Within r²SCAN, C2 Cu1 Ni2 in P-3m1 is found to have a formation enthalpy of 0.15 eV/atom.

the (0 0 1) Fe1 S1 Se1 surface in P213 (5.5 Å film) was studied in GGA-PBEsol, where its calculated lowest direct bandgap equals 0.250 eV.

Within HSE, a random substitutional alloy of In5.333Sc0.667WO12 in R-3 is found to have a calculated E_g (with SOC) of 3.93 eV, a calculated band gap bowing parameter of -0.83 eV and an optical bowing coefficient including spin–orbit interaction of -1.00 eV.

Within r²SCAN, Bi1 Nb2 O8 Sb1 in P-1 is found to have an average high-frequency dielectric constant of 5.433 and a n_∞ (orientational average) of 2.331.

Within r2SCAN+rVV10 shifted to the HSE06 gap, Cl5 Sn2 Tl1 in I4/mcm is found to have a direct optical absorption onset E_onset at 1 μm⁻¹ of 3.83 eV, a calculated E_onset − E_g of 0.08 eV, a direct optical absorption onset E_onset at 10 μm⁻¹ of 3.88 eV, a direct contribution to the absorption coefficient at 589 nm of 0.00 per μm and a photovoltaic efficiency limit of a 0.5 μm film from direct optical transitions of 0.2 %.

Within DD-r2SCANH, Mg1 Te6 Zn5 in P3m1 is found to have a calculated band-gap energy of 2.60 eV.

Al1 As4 Ga2 In1 in I-4 was studied in DFT-LDA, where its volume equals 23.5 Å³ per atom.

Within DFT-LDA, Pd4 Si1 in Cmmm is found to have an optical reflectivity at a wavelength of 589 nm of 54.76 %, an index of refraction at 589 nm of 2.714, an imaginary refractive index (589 nm) of 3.194, an index of refraction at 193 nm of 1.367 and an imaginary refractive index (193 nm) of 1.561.

Ag3Ge5P6 in I-43m was studied in HSE, where its calculated band-gap energy equals 0.93 eV. Experimentally, Ag3Ge5P6 (I-43m) has a band gap of 0.76 eV (single crystal, p-type).

Within HSE, La1 Li1 Pb1 Se3 in P21/m is found to have a calculated band-gap energy of 2.15 eV.

Within r²SCAN, B5 Ga1 Ni12 in Immm is found to have a C_abs/V of a small sphere in water (400–700 nm) of 18 μm²/μm³ and a C_abs/V of a small sphere in water (700–1350 nm) of 4.4 μm²/μm³.

Within r²SCAN, Mg1 O6 Ta2 in P321 is found to have an electron density-of-states effective mass of 5.2 m_0, a 300 K effective density of conduction-band states N_C of 3e+20 cm⁻³, a CB1–CB2 separation of 0.09 eV, an effective hole mass of 3.6 m_0, a density-of-states mass m_d* for holes of 7.6 m_0 and a hole effective density of states (Nv) at 300 K of 5.3e+20 cm⁻³.